{"compound": "tetragonal ReGa₂Ge", "space_group": "P4₂nm, no. 102", "method": "PBE", "cell volume V (Z = 4) [Å³]": 299.2}